First-principles data

At the r²SCAN level, orthorhombic Li2CdGeF8 in Cmmm, No. 65 shows a unit cell volume (24 atoms) of 277.9 Å³.
At the EAM (force field) level, Fe5Ag3PtNi in Pmm2 shows a unit cell volume (10 atoms) of 137.5 Å³ and a volume per atom of 13.75 Å³.
At the Stillinger-Weber (force field) level, rhombohedral Zn4Hg3Se3Te4 in R3m, No. 160 shows a unit cell volume (hexagonal axes, 42 atoms) of 1165 Å³ and a volume per atom of 27.73 Å³.
According to r²SCAN, rhombohedral TiNbP2 in R3m, No. 160 has a unit cell volume (hexagonal axes) of 189.9 Å³, a number of formula units Z of 3 and a volume per atom of 15.82 Å³.
At the PET-OMAD-S (machine-learned potential) level, monoclinic ordered LiAgSe0.5S0.5 in Pm, No. 6 shows a unit cell volume of 109.6 Å³ and a number of atoms in the cell of 6.
At the r²SCAN level, rhombohedral LaAsO3 in R3m, No. 160 shows a unit cell volume (hexagonal axes) of 302.6 Å³ and a number of formula units Z of 3.
At the r²SCAN level, monoclinic Np(OH)2Cl in P21/m, No. 11 shows a unit cell volume (Z = 2) of 154.2 Å³.
According to GFN1-xTB (tight binding), hcp Ru in P63/mmc has a unit cell volume of 28.13 Å³ and a number of atoms in the cell of 2.
According to GGA-PBEsol, tetragonal rutile vanadium dioxide has a unit cell volume (6 atoms) of 57.69 Å³.
According to r²SCAN+rVV10, tetragonal Cd3BeTe4 in I-42m, No. 121 has a unit cell volume of 496.5 Å³ and a number of formula units Z of 2.
According to GGA-PBEsol, Zn3Hg3S4Te2 in P3m1 has a unit cell volume of 300.0 Å³ and a number of formula units Z of 1.
According to GFN1-xTB (tight binding), α-titanium has a unit cell volume (2 atoms) of 36.59 Å³ and a volume per atom of 18.30 Å³.